Task: estimate the PET-MAD-S 1.6 (machine-learned potential) result for MgSrNF (R3m).
Answer: formation enthalpy -1.9 eV/atom